Zr3Cd2B4 [P-3m1] / r²SCAN / net magnetic moment: 0.00 μB per atom
MnWSiS6 [Pc] / r2SCAN+rVV10 / net magnetic moment: 0.00 μB per atom